Simulation summary

BaCaZnSb₂ (Cmc2₁, No. 36), p-type carriers; r2SCAN with spin–orbit coupling (remark: The undoped crystal's own electrons and holes change the coefficient by 10 μV/K or more up to 10¹⁸ per cm³ at 300 K, up to 10¹⁹ at 600 K and up to 10¹⁹ at 900 K, and the second set's often at heavier doping and lower temperature too. Those values, of which some even have their sign reversed, hang on the gap, and on giving electrons and holes the same relaxation time. r2SCAN usually makes a gap too narrow. HSE06 gives these bands a gap of 0.36 eV); largest ratio of power factor to scattering time at room temperature 3.8 ×10¹⁰ W/(m K² s); largest ratio of power factor to scattering time at 600 K 12 ×10¹⁰ W/(m K² s); largest ratio of power factor to scattering time at 900 K 21 ×10¹⁰ W/(m K² s)
Mg₂ZnS₃ (Cc, No. 9), conduction electrons; HSE06 with spin–orbit coupling; largest ratio of power factor to scattering time at room temperature 2.1 ×10¹⁰ W/(m K² s); largest ratio of power factor to scattering time at 600 K 7.3 ×10¹⁰ W/(m K² s); largest ratio of power factor to scattering time at 900 K 20 ×10¹⁰ W/(m K² s)
rock-salt magnesium selenide (Fm-3m, No. 225), p-type carriers; r2SCAN with spin–orbit coupling; largest ratio of power factor to scattering time at room temperature 11 ×10¹⁰ W/(m K² s); largest ratio of power factor to scattering time at 600 K 38 ×10¹⁰ W/(m K² s); largest ratio of power factor to scattering time at 900 K 72 ×10¹⁰ W/(m K² s)
Cu2B2SeS3 (C2), holes; r2SCAN with spin–orbit coupling; largest ratio of power factor to scattering time at room temperature 15 ×10¹⁰ W/(m K² s); largest ratio of power factor to scattering time at 600 K 39 ×10¹⁰ W/(m K² s); largest ratio of power factor to scattering time at 900 K 53 ×10¹⁰ W/(m K² s)
trizinc diantimonide (C2/m, No. 12), conduction electrons; HSE06 with spin–orbit coupling; largest ratio of power factor to scattering time at room temperature 4.7 ×10¹⁰ W/(m K² s); largest ratio of power factor to scattering time at 600 K 12 ×10¹⁰ W/(m K² s); largest ratio of power factor to scattering time at 900 K 33 ×10¹⁰ W/(m K² s)
Na(CH₄ON₂)Cl·H₂O (C2, No. 5), conduction electrons; HSE06 with spin–orbit coupling; largest ratio of power factor to scattering time at room temperature 3.1 ×10¹⁰ W/(m K² s); largest ratio of power factor to scattering time at 600 K 8.6 ×10¹⁰ W/(m K² s); largest ratio of power factor to scattering time at 900 K 15 ×10¹⁰ W/(m K² s)
Cd₄Te₃Se (Pmm2, No. 25), p-type carriers; HSE06 with spin–orbit coupling; maximum PF/τ at room temperature with a Seebeck coefficient of at least 100 μV/K in magnitude 5.9 ×10¹⁰ W/(m K² s)
CaZnAsF (P4/nmm), holes; HSE06 with spin–orbit coupling; largest ratio of power factor to scattering time at room temperature 35 ×10¹⁰ W/(m K² s); largest ratio of power factor to scattering time at 600 K 71 ×10¹⁰ W/(m K² s); largest ratio of power factor to scattering time at 900 K 100 ×10¹⁰ W/(m K² s)